[r2SCAN with HSE06 band edges] Ruddlesden–Popper Sr3Ti2O7 (No. 139), Al atom occupying a Ti lattice site: zero-phonon transition energy for electron capture by the q = 0 defect = 2.72 eV, lattice relaxation energy for electron capture by the 0 charge state = 1.09 eV, avg. phonon energy (e⁻ capture at q = 0) = 59 meV, lower limit of the Huang-Rhys parameter for electron capture at q = 0 = 18.3, classical barrier for nonradiative electron capture in the 0 charge state = 0.61 eV, emission maximum assuming radiative electron capture by a center of charge 0 = 1.64 eV
[r2SCAN with HSE06 band edges] monoclinic lanthanum tantalate, O vacancy defect, site 4e at 0.16 -0.01 0.14 (remark: further charges may be stable): zero-phonon energy for hole capture at a centre of charge +1 = 3.97 eV, ⟨ħω⟩ (h⁺ capture, initial q = +1) = 49 meV, vertical emission energy for radiative hole capture by the +1 state = 2.63 eV
[r2SCAN with HSE06 band edges] hexagonal LaSeF (lanthanum fluoride selenide) (No. 194), Ni atom occupying a La lattice site: zero-phonon energy for hole capture at a centre of charge -2 = 2.02 eV, ⟨ħω⟩ (h⁺ capture, initial q = -2) = 20 meV
[r2SCAN with HSE06 band edges] HfZrO4 (HZO) (No. 4), O vacancy defect, site 2a at 0.43 0.14 0.37 (remark: further charges may be stable): zero-phonon energy for hole capture at a centre of charge +1 = 3.52 eV, reorganization energy for hole capture by the q = +1 defect = 0.98 eV, ⟨ħω⟩ (h⁺ capture, initial q = +1) = 53 meV, lower bound on the electron–phonon coupling strength (Huang–Rhys S) for hole capture at defect charge +1 = 18.6, classical barrier for nonradiative hole capture in charge state +1 = 1.64 eV, vertical emission energy for radiative hole capture by the +1 state = 2.53 eV
[r2SCAN with HSE06 band edges] SrTe3O8 (P42/m), F on O's site, site 8k at 0.19 0.59 0.19: zero-phonon energy for hole capture at a centre of charge -1 = 2.01 eV, reorganization energy for hole capture by the q = -1 defect = 1.04 eV, ⟨ħω⟩ (h⁺ capture, initial q = -1) = 54 meV, lower bound on the electron–phonon coupling strength (Huang–Rhys S) for hole capture at defect charge -1 = 19.4, classical barrier for nonradiative hole capture in charge state -1 = 0.22 eV, vertical emission energy for radiative hole capture by the -1 state = 0.97 eV
[r2SCAN+rVV10 with HSE06 band edges] RbYS2 (R-3m), Y on Rb's site (remark: further charges may be stable): zero-phonon energy for hole capture at a centre of charge +1 = 2.59 eV, reorganization energy for hole capture by the q = +1 defect = 0.46 eV, ⟨ħω⟩ (h⁺ capture, initial q = +1) = 26 meV, lower bound on the electron–phonon coupling strength (Huang–Rhys S) for hole capture at defect charge +1 = 17.6, classical barrier for nonradiative hole capture in charge state +1 = 2.46 eV, vertical emission energy for radiative hole capture by the +1 state = 2.13 eV
[r2SCAN with HSE06 band edges] triclinic SrWON2 (No. 1), S atom occupying a N lattice site, site 1a at 0.26 0.71 0.74 (remark: further charges may be stable): zero-phonon energy for hole capture at a centre of charge -1 = 1.14 eV, reorganization energy for hole capture by the q = -1 defect = 0.20 eV, ⟨ħω⟩ (h⁺ capture, initial q = -1) = 58 meV, lower bound on the electron–phonon coupling strength (Huang–Rhys S) for hole capture at defect charge -1 = 3.5, classical barrier for nonradiative hole capture in charge state -1 = 1.09 eV, vertical emission energy for radiative hole capture by the -1 state = 0.94 eV
[r2SCAN with HSE06 band edges] tetragonal Al2CS (No. 122), S vacancy defect (remark: further charges may be stable): zero-phonon energy for hole capture at a centre of charge +1 = 1.41 eV, reorganization energy for hole capture by the q = +1 defect = 0.63 eV, ⟨ħω⟩ (h⁺ capture, initial q = +1) = 42 meV, lower bound on the electron–phonon coupling strength (Huang–Rhys S) for hole capture at defect charge +1 = 15.1, classical barrier for nonradiative hole capture in charge state +1 = 0.24 eV, vertical emission energy for radiative hole capture by the +1 state = 0.78 eV
[r2SCAN+rVV10 with HSE06 band edges] monoclinic C10H12La2O16 (No. 14), H vacancy defect, site 4e at 0.3 0.72 0.01: zero-phonon energy for hole capture at a centre of charge -1 = 3.70 eV, ⟨ħω⟩ (h⁺ capture, initial q = -1) = 138 meV, vertical emission energy for radiative hole capture by the -1 state = 2.51 eV, luminescence band width at 300 K for capture of a hole by the defect with charge -1 = 0.96 eV
[r2SCAN+rVV10 with HSE06 band edges] Sr2GeSe4 (Ama2), Sr vacancy, site 4b at 0.25 0.19 0.45 (remark: further charges may be stable): zero-phonon transition energy for electron capture by the q = -1 defect = 1.71 eV, lattice relaxation energy for electron capture by the -1 charge state = 0.56 eV, avg. phonon energy (e⁻ capture at q = -1) = 18 meV, lower limit of the Huang-Rhys parameter for electron capture at q = -1 = 30.6, classical barrier for nonradiative electron capture in the -1 charge state = 0.58 eV, emission maximum assuming radiative electron capture by a center of charge -1 = 1.15 eV
[r2SCAN with HSE06 band edges] orthorhombic Ca2ZrO4 (No. 55), Pm atom occupying a Ca lattice site (remark: further charges may be stable): zero-phonon energy for hole capture at a centre of charge 0 = 4.84 eV, reorganization energy for hole capture by the q = 0 defect = 0.98 eV, ⟨ħω⟩ (h⁺ capture, initial q = 0) = 65 meV, lower bound on the electron–phonon coupling strength (Huang–Rhys S) for hole capture at defect charge 0 = 15.0, classical barrier for nonradiative hole capture in charge state 0 = 3.82 eV, vertical emission energy for radiative hole capture by the 0 state = 3.86 eV
[r2SCAN+rVV10 with HSE06 band edges] orthorhombic SrThBr6 (No. 51), Br vacancy defect, site 2f at 0.25 0.5 0.05 (remark: further charges may be stable): zero-phonon energy for hole capture at a centre of charge 0 = 3.13 eV, reorganization energy for hole capture by the q = 0 defect = 0.56 eV, ⟨ħω⟩ (h⁺ capture, initial q = 0) = 16 meV, lower bound on the electron–phonon coupling strength (Huang–Rhys S) for hole capture at defect charge 0 = 34.2, classical barrier for nonradiative hole capture in charge state 0 = 2.95 eV, vertical emission energy for radiative hole capture by the 0 state = 2.57 eV
[r2SCAN with HSE06 band edges] monoclinic Pb5Zr4TiO15 (PZT 80/20) (No. 8), Bi atom occupying a Pb lattice site, site 2a at -0.0 0 0.41: zero-phonon energy for hole capture at a centre of charge -3 = 3.12 eV, reorganization energy for hole capture by the q = -3 defect = 0.87 eV, ⟨ħω⟩ (h⁺ capture, initial q = -3) = 41 meV, classical barrier for nonradiative hole capture in charge state -3 = 1.47 eV, vertical emission energy for radiative hole capture by the -3 state = 2.26 eV, luminescence band width at 300 K for capture of a hole by the defect with charge -3 = 0.55 eV
[r2SCAN with HSE06 band edges] hexagonal Mg2Ti3O8 (No. 186), Mn atom occupying a Mg lattice site, site 2b at 1/3 2/3 0.39: zero-phonon energy for hole capture at a centre of charge +1 = 2.92 eV, reorganization energy for hole capture by the q = +1 defect = 1.22 eV, ⟨ħω⟩ (h⁺ capture, initial q = +1) = 65 meV, lower bound on the electron–phonon coupling strength (Huang–Rhys S) for hole capture at defect charge +1 = 18.8, classical barrier for nonradiative hole capture in charge state +1 = 0.59 eV, vertical emission energy for radiative hole capture by the +1 state = 1.70 eV
[r2SCAN with HSE06 band edges] ScRhF6 (R-3), O on F's site: zero-phonon energy for hole capture at a centre of charge -1 = 2.69 eV
[r2SCAN with HSE06 band edges] α-silicon nitride, As atom occupying a N lattice site, site 6c at 0.0 0.69 0.04 (remark: further charges may be stable): zero-phonon transition energy for electron capture by the q = +1 defect = 4.79 eV, lattice relaxation energy for electron capture by the +1 charge state = 0.78 eV, avg. phonon energy (e⁻ capture at q = +1) = 79 meV, lower limit of the Huang-Rhys parameter for electron capture at q = +1 = 9.9, classical barrier for nonradiative electron capture in the +1 charge state = 5.11 eV, emission maximum assuming radiative electron capture by a center of charge +1 = 4.00 eV
[r2SCAN with HSE06 band edges] γ-YDS, As atom occupying a Si lattice site: zero-phonon energy for hole capture at a centre of charge -1 = 3.44 eV, reorganization energy for hole capture by the q = -1 defect = 1.57 eV, ⟨ħω⟩ (h⁺ capture, initial q = -1) = 61 meV, lower bound on the electron–phonon coupling strength (Huang–Rhys S) for hole capture at defect charge -1 = 25.8, classical barrier for nonradiative hole capture in charge state -1 = 0.56 eV, vertical emission energy for radiative hole capture by the -1 state = 1.87 eV
[r2SCAN+rVV10 with HSE06 band edges] tetragonal Al2SbAs (No. 115), Mn atom occupying an Al lattice site: zero-phonon transition energy for electron capture by the q = 0 defect = 0.72 eV, lattice relaxation energy for electron capture by the 0 charge state = 0.16 eV, avg. phonon energy (e⁻ capture at q = 0) = 35 meV, emission maximum assuming radiative electron capture by a center of charge 0 = 0.56 eV
[r2SCAN with HSE06 band edges] ordered inverse spinel zinc orthotitanate, Al atom occupying a Zn lattice site, site 4a at 0 0.24 0 (remark: further charges may be stable): zero-phonon energy for hole capture at a centre of charge 0 = 3.54 eV, reorganization energy for hole capture by the q = 0 defect = 0.76 eV, ⟨ħω⟩ (h⁺ capture, initial q = 0) = 69 meV, lower bound on the electron–phonon coupling strength (Huang–Rhys S) for hole capture at defect charge 0 = 11.1, classical barrier for nonradiative hole capture in charge state 0 = 2.54 eV, vertical emission energy for radiative hole capture by the 0 state = 2.78 eV
[r2SCAN with HSE06 band edges] Si2(CN2)N2 (Aea2), N on Si's site: zero-phonon energy for hole capture at a centre of charge -2 = 3.11 eV, reorganization energy for hole capture by the q = -2 defect = 0.69 eV, ⟨ħω⟩ (h⁺ capture, initial q = -2) = 125 meV, classical barrier for nonradiative hole capture in charge state -2 = 2.12 eV, vertical emission energy for radiative hole capture by the -2 state = 2.42 eV, luminescence band width at 300 K for capture of a hole by the defect with charge -2 = 0.70 eV
[r2SCAN+rVV10 with HSE06 band edges] orthorhombic C6H4Ag2N8 (No. 33), Si atom occupying a N lattice site, site 4a at 0.15 0.28 0.47: zero-phonon energy for hole capture at a centre of charge -1 = 2.11 eV, reorganization energy for hole capture by the q = -1 defect = 0.42 eV, ⟨ħω⟩ (h⁺ capture, initial q = -1) = 57 meV, classical barrier for nonradiative hole capture in charge state -1 = 1.71 eV, vertical emission energy for radiative hole capture by the -1 state = 1.69 eV, luminescence band width at 300 K for capture of a hole by the defect with charge -1 = 0.41 eV
[r2SCAN with HSE06 band edges] rhombohedral ScIn(BO3)2 (No. 148), vanadium atom occupying a Sc lattice site (remark: further charges may be stable): zero-phonon transition energy for electron capture by the q = +1 defect = 3.79 eV
[r2SCAN with HSE06 band edges] cubic Ba2ZrTiO6 (No. 225), F atom occupying an O lattice site (remark: further charges may be stable): zero-phonon energy for hole capture at a centre of charge 0 = 3.66 eV, reorganization energy for hole capture by the q = 0 defect = 0.84 eV, ⟨ħω⟩ (h⁺ capture, initial q = 0) = 82 meV, lower bound on the electron–phonon coupling strength (Huang–Rhys S) for hole capture at defect charge 0 = 10.1, classical barrier for nonradiative hole capture in charge state 0 = 2.39 eV, vertical emission energy for radiative hole capture by the 0 state = 2.83 eV
[r2SCAN+rVV10 with HSE06 band edges] monoclinic Hg2P2Se6 (No. 15), O atom occupying a Se lattice site, site 8f at 0.21 0.11 0.16: zero-phonon energy for hole capture at a centre of charge -2 = 1.50 eV, reorganization energy for hole capture by the q = -2 defect = 0.72 eV, ⟨ħω⟩ (h⁺ capture, initial q = -2) = 15 meV, lower bound on the electron–phonon coupling strength (Huang–Rhys S) for hole capture at defect charge -2 = 47.0, classical barrier for nonradiative hole capture in charge state -2 = 0.21 eV, vertical emission energy for radiative hole capture by the -2 state = 0.77 eV